First-principles data

KAtBr4 in I4/mcm, no. 140 was studied in r2SCAN + spin-orbit coupling, where its SOC-induced valence-band spin splitting equals 0.00 meV, its VB spin-splitting coefficient α equals 0.00 eV Å, its spin-orbit-induced spin splitting in the conduction band equals 0.00 meV and its conduction-band spin-splitting coefficient α equals 0.00 eV Å. Ra2PbTeO6 in Fm-3m, no. 225 was studied in r2SCAN + spin-orbit coupling, where its SOC-induced valence-band spin splitting equals 0.00 meV, its VB spin-splitting coefficient α equals 0.00 eV Å, its spin-orbit-induced spin splitting in the conduction band equals 0.00 meV and its conduction-band spin-splitting coefficient α equals 0.00 eV Å. Bi12SiO20 (bismuth silicon oxide) in I23, no. 197 was studied in r2SCAN + spin-orbit coupling, where its SOC-induced valence-band spin splitting equals 6 meV and its spin-orbit-induced spin splitting in the conduction band equals 400 meV. Within r2SCAN + spin-orbit coupling, Ba2Nb6O15(TeO3)2 in C2/m, no. 12 is found to have a SOC-induced valence-band spin splitting of 0.00 meV, a VB spin-splitting coefficient α of 0.00 eV Å, a spin-orbit-induced spin splitting in the conduction band of 0.00 meV and a conduction-band spin-splitting coefficient α of 0.00 eV Å. Within r2SCAN + spin-orbit coupling, PbInS2Br in P21/m, no. 11 is found to have a SOC-induced valence-band spin splitting of 0.00 meV, a VB spin-splitting coefficient α of 0.00 eV Å, a spin-orbit-induced spin splitting in the conduction band of 0.00 meV and a conduction-band spin-splitting coefficient α of 0.00 eV Å. Within r2SCAN + spin-orbit coupling, Rb2PdICl3 in Amm2 is found to have a SOC-induced valence-band spin splitting of 4 meV, a VB spin-splitting coefficient α of 0.08 eV Å, a spin-orbit-induced spin splitting in the conduction band of 0.00 meV and a conduction-band spin-splitting coefficient α of 0.05 eV Å. Ag2Cd3(P2O7)2 in P-1, no. 2 was studied in r2SCAN + spin-orbit coupling, where its SOC-induced valence-band spin splitting equals 0.00 meV, its VB spin-splitting coefficient α equals 0.00 eV Å, its spin-orbit-induced spin splitting in the conduction band equals 0.00 meV and its conduction-band spin-splitting coefficient α equals 0.00 eV Å. Sr(BF4)2 (strontium tetrafluoroborate) in C2/m, no. 12 was studied in r2SCAN + spin-orbit coupling, where its SOC-induced valence-band spin splitting equals 0.00 meV, its VB spin-splitting coefficient α equals 0.00 eV Å, its spin-orbit-induced spin splitting in the conduction band equals 0.00 meV and its conduction-band spin-splitting coefficient α equals 0.00 eV Å. Within r2SCAN + spin-orbit coupling, Hf2NiRuSb2 in I-42d, no. 122 is found to have a SOC-induced valence-band spin splitting of 5 meV, a VB spin-splitting coefficient α of 0.18 eV Å and a spin-orbit-induced spin splitting in the conduction band of 1 meV. Within r2SCAN + spin-orbit coupling, NaAgCdCl4 in Imma is found to have a SOC-induced valence-band spin splitting of 0.00 meV, a VB spin-splitting coefficient α of 0.00 eV Å, a spin-orbit-induced spin splitting in the conduction band of 0.00 meV and a conduction-band spin-splitting coefficient α of 0.00 eV Å. Within r2SCAN + spin-orbit coupling, C4H7NO4 (aminosuccinic acid) in P21, no. 4 is found to have a SOC-induced valence-band spin splitting of 0.00 meV and a spin-orbit-induced spin splitting in the conduction band of 0.00 meV. Bi2CdPtO6 in R3, no. 146 was studied in r2SCAN + spin-orbit coupling, where its SOC-induced valence-band spin splitting equals 120 meV, its VB spin-splitting coefficient α equals 0.52 eV Å, its spin-orbit-induced spin splitting in the conduction band equals 35 meV and its conduction-band spin-splitting coefficient α equals 0.39 eV Å. Within r2SCAN + spin-orbit coupling, Ca2MgP2 in Cmc21 is found to have a SOC-induced valence-band spin splitting of 19 meV and a spin-orbit-induced spin splitting in the conduction band of 0.00 meV. CdTe (cadmium(II) telluride) in P6422, no. 181 was studied in r2SCAN + spin-orbit coupling, where its SOC-induced valence-band spin splitting equals 25 meV, its VB spin-splitting coefficient α equals 0.59 eV Å, its spin-orbit-induced spin splitting in the conduction band equals 0.00 meV and its conduction-band spin-splitting coefficient α equals 0.11 eV Å. C3H10N2O3 in P21/c, no. 14 was studied in r2SCAN + spin-orbit coupling, where its SOC-induced valence-band spin splitting equals 0.00 meV, its VB spin-splitting coefficient α equals 0.00 eV Å, its spin-orbit-induced spin splitting in the conduction band equals 0.00 meV and its conduction-band spin-splitting coefficient α equals 0.00 eV Å. Within r2SCAN + spin-orbit coupling, CsSb4F13 in I-4 is found to have a SOC-induced valence-band spin splitting of 0.00 meV and a spin-orbit-induced spin splitting in the conduction band of 1 meV. Li4SrN2 in I41/amd, no. 141 was studied in r2SCAN + spin-orbit coupling, where its SOC-induced valence-band spin splitting equals 0.00 meV, its VB spin-splitting coefficient α equals 0.00 eV Å, its spin-orbit-induced spin splitting in the conduction band equals 0.00 meV and its conduction-band spin-splitting coefficient α equals 0.00 eV Å. C3H6S4 in P21/c was studied in r2SCAN + spin-orbit coupling, where its SOC-induced valence-band spin splitting equals 0.00 meV, its VB spin-splitting coefficient α equals 0.00 eV Å, its spin-orbit-induced spin splitting in the conduction band equals 0.00 meV and its conduction-band spin-splitting coefficient α equals 0.00 eV Å. CdIn4P4Se in R3m, no. 160 was studied in r2SCAN + spin-orbit coupling, where its SOC-induced valence-band spin splitting equals 0.00 meV and its spin-orbit-induced spin splitting in the conduction band equals 0.00 meV. Within r2SCAN + spin-orbit coupling, C11H13NO4 in P-1, no. 2 is found to have a SOC-induced valence-band spin splitting of 0.00 meV, a VB spin-splitting coefficient α of 0.00 eV Å, a spin-orbit-induced spin splitting in the conduction band of 0.00 meV and a conduction-band spin-splitting coefficient α of 0.00 eV Å. HAs2PO6 in P21/c, no. 14 was studied in r2SCAN + spin-orbit coupling, where its SOC-induced valence-band spin splitting equals 0.00 meV, its VB spin-splitting coefficient α equals 0.00 eV Å, its spin-orbit-induced spin splitting in the conduction band equals 0.00 meV and its conduction-band spin-splitting coefficient α equals 0.00 eV Å. RbTcF8 in P4/nmm was studied in r2SCAN + spin-orbit coupling, where its SOC-induced valence-band spin splitting equals 0.00 meV, its VB spin-splitting coefficient α equals 0.00 eV Å, its spin-orbit-induced spin splitting in the conduction band equals 0.00 meV and its conduction-band spin-splitting coefficient α equals 0.00 eV Å. Within r2SCAN + spin-orbit coupling, SrAu2O4 in I41/a, no. 88 is found to have a SOC-induced valence-band spin splitting of 0.00 meV, a VB spin-splitting coefficient α of 0.00 eV Å, a spin-orbit-induced spin splitting in the conduction band of 0.00 meV and a conduction-band spin-splitting coefficient α of 0.00 eV Å. CaTi2F10 in C2, no. 5 was studied in r2SCAN + spin-orbit coupling, where its SOC-induced valence-band spin splitting equals 0.00 meV and its spin-orbit-induced spin splitting in the conduction band equals 0.00 meV.